Simulation summary

hexagonal BaZn(BO$_3$)F (space group P$\bar{6}$), antisite oxygen on the fluorine sublattice by HSE06 hybrid DFT (remark: further charges may be stable) -> trap level E$_t$ − E$_v$ (+1/-1) 1.49 eV, trap depth E$_c$ − E$_t$ (+1/-1) 3.98 eV
rhombohedral CdInPS (space group R3m), antisite cadmium on the indium sublattice by r²SCAN+rVV10 with HSE06 band edges -> trap level E$_t$ − E$_v$ (0/-1) 0.06 eV, trap depth E$_c$ − E$_t$ (0/-1) 1.52 eV
AgBiS2 (space group R-3m), Sr on Ag's site by HSE06 hybrid DFT (remark: further charges may be stable) -> trap level E$_t$ − E$_v$ (+1/0) 1.11 eV, trap depth E$_c$ − E$_t$ (+1/0) 0.00 eV
orthorhombic MgBeO$_2$ (space group Pna2$_1$), beryllium self-interstitial by r²SCAN with HSE06 band edges (remark: further charges may be stable) -> trap level E$_t$ − E$_v$ (+2/+1) 5.41 eV, trap depth E$_c$ − E$_t$ (+2/+1) 1.14 eV, trap level E$_t$ − E$_v$ (+1/0) 5.65 eV, trap depth E$_c$ − E$_t$ (+1/0) 0.90 eV
monoclinic lanthanum vanadate, hydrogen in an interstitial position by DD-RSH-CAM -> trap level E$_t$ − E$_v$ (+1/0) 3.72 eV, trap depth E$_c$ − E$_t$ (+1/0) 2.97 eV
Ga$_{40}$O$_{60}$ glass, molybdenum incorporated on the gallium site, mean value for the sites sampled by r2SCAN meta-GGA (remark: the same calculation in HSE06 failed its lab check; a learned potential made the glass) -> trap level E$_t$ − E$_v$ (+3/+2) 1.18 eV, trap level E$_t$ − E$_v$ (+2/+1) 1.91 eV, trap level E$_t$ − E$_v$ (+1/0) 2.69 eV, trap level E$_t$ − E$_v$ (0/-1) 3.62 eV
orthorhombic SbO(AsO$_4$) (space group P2$_1$2$_1$2$_1$), arsenic self-interstitial by DD-RSH-CAM -> trap level E$_t$ − E$_v$ (+3/+1) 3.63 eV, trap depth E$_c$ − E$_t$ (+3/+1) 2.67 eV
monoclinic InGa$_2$As$_3$ (space group Cc), antisite arsenic on the indium sublattice by DD-RSH-CAM -> trap level E$_t$ − E$_v$ (+2/+1) 0.50 eV, trap depth E$_c$ − E$_t$ (+2/+1) 0.65 eV, trap level E$_t$ − E$_v$ (+1/0) 0.84 eV, trap depth E$_c$ − E$_t$ (+1/0) 0.31 eV
MgO (space group Fm-3m), interstitial Fe by DD-RSH-CAM (remark: further charges may be stable) -> trap level E$_t$ − E$_v$ (+3/+2) 2.61 eV, trap depth E$_c$ − E$_t$ (+3/+2) 5.96 eV, trap level E$_t$ − E$_v$ (+2/+1) 5.64 eV, trap depth E$_c$ − E$_t$ (+2/+1) 2.93 eV
YAgSnS3 (space group Pnma), S vacancy, site 4c at 0.39 0.25 0.05 by DD-RSH-CAM (remark: further charges may be stable) -> trap level E$_t$ − E$_v$ (+2/0) 1.34 eV, trap depth E$_c$ − E$_t$ (+2/0) 0.73 eV
monoclinic HgCd$_2$S$_3$ (space group Cc), indium incorporated on the cadmium sublattice, position 4a, x/a = 0.5, y/b = 0.08, z/c = 0.5 by r²SCAN+rVV10 with HSE06 band edges -> trap level E$_t$ − E$_v$ (+1/0) 1.51 eV, trap depth E$_c$ − E$_t$ (+1/0) 0.01 eV
monoclinic KZr(HPO$_4$)(PO$_4$) (space group P2/c), potassium self-interstitial by r²SCAN with HSE06 band edges (remark: further charges may be stable) -> trap level E$_t$ − E$_v$ (+1/0) 4.80 eV, trap depth E$_c$ − E$_t$ (+1/0) 1.37 eV
tetragonal barium calcium tungstate (space group I4/m), lanthanum incorporated on the calcium sublattice by r²SCAN with HSE06 band edges (remark: further charges may be stable) -> trap level E$_t$ − E$_v$ (+1/0) 3.93 eV, trap depth E$_c$ − E$_t$ (+1/0) 0.39 eV
monoclinic gallium(III) telluride (space group Cc), antisite tellurium on the gallium sublattice, position 4a, x/a = 0.03, y/b = 0.25, z/c = 0.5 by r²SCAN+rVV10 with HSE06 band edges -> trap level E$_t$ − E$_v$ (+1/0) 0.29 eV, trap depth E$_c$ − E$_t$ (+1/0) 1.06 eV, trap level E$_t$ − E$_v$ (0/-1) 0.42 eV, trap depth E$_c$ − E$_t$ (0/-1) 0.93 eV, trap level E$_t$ − E$_v$ (-1/-2) 1.23 eV, trap depth E$_c$ − E$_t$ (-1/-2) 0.12 eV
tetradymite-type Bi$_2$Te$_2$Se, fluorine incorporated on the tellurium sublattice by HSE06 hybrid DFT (remark: further charges may be stable) -> trap level E$_t$ − E$_v$ (+1/0) 0.71 eV, trap depth E$_c$ − E$_t$ (+1/0) 0.00 eV
BaPr2Sc2O7 (space group P42/mnm), N on O's site, site 8j at 0.31 0.31 0.29 by r²SCAN with HSE06 band edges (remark: further charges may be stable; 4f levels left out) -> trap level E$_t$ − E$_v$ (0/-1) 2.15 eV, trap depth E$_c$ − E$_t$ (0/-1) 3.02 eV
galena (PbS) (space group Fm-3m), interstitial Cr by r²SCAN+rVV10 with HSE06 band edges (remark: further charges may be stable) -> trap level E$_t$ − E$_v$ (+3/+2) 0.03 eV, trap depth E$_c$ − E$_t$ (+3/+2) 0.77 eV, trap level E$_t$ − E$_v$ (+2/+1) 0.32 eV, trap depth E$_c$ − E$_t$ (+2/+1) 0.48 eV
spinel Y$_2$MgS$_4$, zirconium incorporated on the yttrium sublattice by DD-RSH-CAM (remark: further charges may be stable) -> trap level E$_t$ − E$_v$ (+1/0) 2.90 eV, trap depth E$_c$ − E$_t$ (+1/0) 0.55 eV
tetragonal Ge$_3$O$_4$ (space group P4$_2$/mbc), hydrogen in an interstitial position by r²SCAN with HSE06 band edges -> trap level E$_t$ − E$_v$ (+1/-1) 1.92 eV, trap depth E$_c$ − E$_t$ (+1/-1) 1.25 eV
cubic Ba$_2$ZrTiO$_6$ (space group Fm$\bar{3}$m), vacant oxygen site by HSE06 hybrid DFT (remark: further charges may be stable) -> trap level E$_t$ − E$_v$ (+2/+1) 3.63 eV, trap depth E$_c$ − E$_t$ (+2/+1) 0.23 eV, trap level E$_t$ − E$_v$ (+1/0) 3.82 eV, trap depth E$_c$ − E$_t$ (+1/0) 0.05 eV
stannite CuZn$_2$GaSe$_4$, vacant selenium site by r²SCAN with HSE06 band edges -> trap level E$_t$ − E$_v$ (+2/0) 0.56 eV, trap depth E$_c$ − E$_t$ (+2/0) 1.24 eV, trap level E$_t$ − E$_v$ (0/-1) 1.64 eV, trap depth E$_c$ − E$_t$ (0/-1) 0.16 eV, trap level E$_t$ − E$_v$ (-1/-2) 1.77 eV, trap depth E$_c$ − E$_t$ (-1/-2) 0.03 eV
Y3Au3Sb4 (space group I-43d), interstitial Au by HSE06 hybrid DFT -> trap level E$_t$ − E$_v$ (+1/0) 0.97 eV, trap depth E$_c$ − E$_t$ (+1/0) 0.00 eV
trigonal ordered MgTe$_{0.5}$S$_{0.5}$ (space group P3m1), fluorine incorporated on the tellurium sublattice by HSE06 hybrid DFT -> trap level E$_t$ − E$_v$ (+1/-1) 2.20 eV, trap depth E$_c$ − E$_t$ (+1/-1) 0.20 eV
orthorhombic Ba$_2$ZnBi$_2$ (space group Ibam), lanthanum incorporated on the barium sublattice by HSE06 hybrid DFT -> trap level E$_t$ − E$_v$ (+1/0) 0.53 eV, trap depth E$_c$ − E$_t$ (+1/0) 0.02 eV